Computed values

When C6H8BKN4 [Cmc21] is calculated with r2SCAN+rVV10 and r2SCAN, the electron Frohlich coupling is 2.97, the electron polaron binding is 98 meV, the electron polaron mass is 4.0 m_e and the mean longitudinal polar phonon is 31 meV. When Cu2MgO4 [I41/a] is calculated with r²SCAN, the electron Frohlich coupling is 1.28, the electron polaron binding is 50 meV, the electron polaron mass is 2.6 m_e, the hole Frohlich coupling is 1.62, the hole polaron binding is 66 meV and the hole polaron mass is 4.6 m_e. We ran r2SCAN+rVV10 and r2SCAN on Ca4BiSbO [I4mm] and found that its electron Frohlich coupling is 0.840, its electron polaron binding is 24 meV, its electron polaron mass is 0.28 m_e, its hole Frohlich coupling is 0.936, its hole polaron binding is 27 meV and its hole polaron mass is 0.39 m_e. We ran r²SCAN on Zn2Si2SbAs3 [C2] and found that its electron Frohlich coupling is 0.070, its electron polaron binding is 2.4 meV, its electron polaron mass is 0.14 m_e, its hole Frohlich coupling is 0.094, its hole polaron binding is 3.1 meV and its mean longitudinal polar phonon is 33 meV. When tetragonal yttrium niobate is calculated with r²SCAN, the electron Frohlich coupling is 5.53 and the mean longitudinal polar phonon is 67 meV. When Rb3V5O14 [P31m] is calculated with r²SCAN, the electron Frohlich coupling is 4.99, the electron polaron binding is 313 meV, the hole Frohlich coupling is 5.98 and the mean longitudinal polar phonon is 64 meV. When ordered Cd0.25Zn0.75Se [P-43m] is calculated with r²SCAN, the electron Frohlich coupling is 0.390, the electron polaron binding is 11 meV, the electron polaron mass is 0.13 m_e, the hole Frohlich coupling is 0.958, the hole polaron binding is 28 meV and the hole polaron mass is 0.96 m_e. We ran r2SCAN+rVV10 and r2SCAN on BaSrTeSe [R3m] and found that its electron Frohlich coupling is 1.72, its electron polaron binding is 37 meV, its electron polaron mass is 0.56 m_e, its hole Frohlich coupling is 2.07, its hole polaron binding is 45 meV and its hole polaron mass is 1.0 m_e. We ran r²SCAN on Y2TiMoO8 [I-4] and found that its electron Frohlich coupling is 5.03, its electron polaron binding is 362 meV, its hole Frohlich coupling is 4.65, its hole polaron binding is 331 meV and its mean longitudinal polar phonon is 66 meV. We ran r²SCAN on rock-salt zinc(II) oxide and found that its electron Frohlich coupling is 1.12, its electron polaron binding is 77 meV, its electron polaron mass is 0.27 m_e, its hole Frohlich coupling is 2.69, its hole polaron binding is 188 meV and its hole polaron mass is 1.8 m_e. When La3BO3N2 [Pnma] is calculated with r²SCAN, the electron Frohlich coupling is 1.89, the electron polaron binding is 115 meV, the electron polaron mass is 0.94 m_e, the hole Frohlich coupling is 3.06, the hole polaron binding is 189 meV and the hole polaron mass is 3.2 m_e. We ran r²SCAN on Li2SrGeS4 [I-42m] and found that its electron Frohlich coupling is 1.45, its electron polaron binding is 55 meV, its electron polaron mass is 0.59 m_e, its hole Frohlich coupling is 2.04, its hole polaron binding is 78 meV and its hole polaron mass is 1.3 m_e. We ran r²SCAN on Tb4N2Se3 [C2/m] and found that its electron Frohlich coupling is 1.66, its electron polaron binding is 62 meV, its electron polaron mass is 1.0 m_e, its hole Frohlich coupling is 1.65, its hole polaron binding is 62 meV and its hole polaron mass is 1.1 m_e. When Be3(PO4)2·2H2O [C2/c] is calculated with r²SCAN, the electron Frohlich coupling is 2.26, the electron polaron binding is 210 meV, the electron polaron mass is 0.86 m_e and the mean longitudinal polar phonon is 90 meV. We ran r²SCAN on CsSi(P2O7)F [P2_1] and found that its electron Frohlich coupling is 3.41, its electron polaron binding is 180 meV, its electron polaron mass is 1.1 m_e, its hole Frohlich coupling is 14.2 and its mean longitudinal polar phonon is 50 meV. We ran r²SCAN on catamarcaite (Cu6GeWS8) and found that its electron Frohlich coupling is 0.162, its electron polaron binding is 5.9 meV, its electron polaron mass is 0.31 m_e, its hole Frohlich coupling is 0.333, its hole polaron binding is 12 meV and its hole polaron mass is 1.5 m_e. We ran r²SCAN on γ′-vanadium(V) oxide [Pnma] and found that its electron Frohlich coupling is 3.22, its electron polaron binding is 286 meV, its electron polaron mass is 4.8 m_e, its hole Frohlich coupling is 3.15, its hole polaron binding is 279 meV and its hole polaron mass is 4.8 m_e. When K2S2O7 (potassium disulfate) [C2/c] is calculated with r²SCAN, the electron Frohlich coupling is 4.26, the electron polaron binding is 170 meV, the electron polaron mass is 1.7 m_e, the hole Frohlich coupling is 25.3 and the mean longitudinal polar phonon is 38 meV. We ran r2SCAN+rVV10 and r2SCAN on GaH2(BH4) (gallaborane) [C2/c] and found that its electron Frohlich coupling is 4.08, its electron polaron binding is 175 meV, its electron polaron mass is 2.0 m_e, its hole Frohlich coupling is 5.99 and its mean longitudinal polar phonon is 41 meV. We ran r²SCAN on Sr2GeO4 (strontium orthogermanate) [Fddd] and found that its electron Frohlich coupling is 2.17, its electron polaron binding is 121 meV, its electron polaron mass is 0.62 m_e and its mean longitudinal polar phonon is 54 meV. We ran r²SCAN on ZnS (zinc sulphide) [P3m1] and found that its electron Frohlich coupling is 0.529, its electron polaron binding is 23 meV and its electron polaron mass is 0.21 m_e. When ThSe2 (thorium diselenide) [Pnma] is calculated with r2SCAN+rVV10 and r2SCAN, the electron Frohlich coupling is 1.40, the electron polaron binding is 32 meV, the electron polaron mass is 0.99 m_e, the hole Frohlich coupling is 1.06, the hole polaron binding is 24 meV and the hole polaron mass is 0.49 m_e. We ran r²SCAN on La2MoO6 [P21/c] and found that its electron Frohlich coupling is 4.09, its electron polaron binding is 277 meV, its electron polaron mass is 6.1 m_e, its hole Frohlich coupling is 6.09 and its mean longitudinal polar phonon is 64 meV. When Li5GaS4 [P21/m] is calculated with r²SCAN, the electron Frohlich coupling is 2.10, the electron polaron binding is 96 meV, the electron polaron mass is 0.83 m_e, the hole Frohlich coupling is 2.94, the hole polaron binding is 136 meV and the mean longitudinal polar phonon is 45 meV.